First-principles data

Calculations on barium thioaluminate (space group #152) with r2SCAN yield a cell volume of 539.9 Å³ and a number of formula units Z of 3.

With r2SCAN, we obtain for Cd4Se3S (space group #215) a unit cell volume of 224.6 Å³ and a number of formula units Z of 1.

With GFN1-xTB (tight binding), we obtain for AlB5N6 (space group Amm2) (remark: doubtful: it relaxed to a cell whose proportions differ from the given one's by over 8%) a cell volume V of 262.7 Å³, a number of atoms in the cell of 24 and a volume per atom of 10.95 Å³.

Calculations on TlPbSbBr6 (space group #149) with rSCAN yield a cell volume of 348.0 Å³, a number of atoms in the cell of 9 and a volume per atom of 38.67 Å³.

Calculations on Al3PN2 (space group #36) with PBE yield a conventional cell volume of 319.5 Å³ and a number of formula units Z of 4.

With r2SCAN, we obtain for Y4PtAu3 (space group Pmm2) a volume of the conventional unit cell of 187.0 Å³, a number of formula units Z of 1 and a volume per atom of 23.38 Å³.

With r2SCAN, we obtain for the yttrium gallium oxide YGaO3 (space group #221) a unit cell volume of 54.92 Å³ and a number of formula units Z of 1.

With r2SCAN, we obtain for Mg3ZnSe3S (space group #8) a unit cell volume of 390.4 Å³ and a number of formula units Z of 2.

With vdW-DF-cx, we obtain for Cs4F3Br (space group #47) a unit cell volume of 257.0 Å³ and a number of formula units Z of 1.

Calculations on the barium manganese selenide BaMnSe3 (space group #194) with r2SCAN+rVV10 yield a unit cell volume (Z = 2) of 250.0 Å³.

With r2SCAN+rVV10, we obtain for WGa15Ge4Sb8Te4 (space group #8) a volume of the conventional unit cell (Z = 2) of 1755 Å³.

Calculations on the aluminum gallium phosphide AlGaP2 (space group #115) with PBEsol+D3(BJ) yield a volume of the conventional unit cell of 79.21 Å³, a number of formula units Z of 1 and a volume per atom of 19.80 Å³.

With PBEsol, we obtain for the gallium aluminum arsenide Ga4AlAs5 (space group #44) a cell volume V of 460.4 Å³ and a number of atoms in the cell of 20.

Calculations on intermetallic V6CoGa (space group #200) with r2SCAN yield a unit cell volume of 102.6 Å³ and a number of formula units Z of 1.

Calculations on the strontium zinc aluminum oxide SrZnAl2O5 (space group #5) with optB88-vdW yield a unit-cell volume (Z = 2) of 223.3 Å³ and a volume per atom of 12.40 Å³.

With OFR2, we obtain for Sr2Ca2MgCdP4 (space group #8) a unit cell volume of 486.4 Å³, a number of formula units Z of 2 and a volume per atom of 24.32 Å³.

With r2SCAN+rVV10, we obtain for Cd5TeSe4 (space group #119) a unit cell volume of 591.2 Å³ and a number of formula units Z of 2.

With r2SCAN+U, we obtain for BaMnFe3ScO8 (space group #143) a cell volume V of 184.0 Å³ and a number of atoms in the cell of 14.

With HSE06, we obtain for Sc2SiTe (space group #141) a volume of the conventional unit cell of 368.6 Å³ and a number of formula units Z of 4.

With r2SCAN, we obtain for La2SiI (space group #166) a unit-cell volume (hexagonal axes, Z = 3) of 401.8 Å³ and a volume per atom of 33.48 Å³.

With r2SCAN, we obtain for In3Te2 (space group P-3m1) a cell volume of 163.8 Å³ and a number of atoms in the cell of 5.

With r2SCAN0, we obtain for 6H-B Ba3NiSb2O9 a unit cell volume (Z = 2) of 409.5 Å³.

Calculations on KMgH3 (space group Pm-3m) with rev-vdW-DF2 yield a unit cell volume (5 atoms) of 63.65 Å³.

With LDA, we obtain for the indium gallium aluminum phosphide InGa2AlP4 (space group #115) a conventional cell volume of 169.2 Å³, a number of formula units Z of 1 and a volume per atom of 21.15 Å³.